Computed values

* Mg₂STe (space group P3m1): PET-OMAD-S (machine-learned potential) volume of the unit cell (4 atoms) 110.0 Å³
* CsBO₂ (cesium metaborate) (space group Cmc2₁): r²SCAN+rVV10 volume of the unit cell (16 atoms) 285.4 Å³
* La₃GeS₂ (space group Immm): BEEF-vdW volume of the unit cell 332.3 Å³, number of formula units Z 2
* K₄CuO₂I (space group Cmmm): r²SCAN volume of the unit cell (16 atoms) 414.1 Å³